Computed values

## La2O2Se (space group P63/mmc)
r2SCAN shifted to the HSE06 gap results
static index of refraction (electronic only): 2.23
high-frequency dielectric constant: 4.97
n at 589 nm: 2.31
birefringence in the long-wavelength limit: 0.062
double refraction for 589 nm light: 0.067
reciprocal dispersive power: 21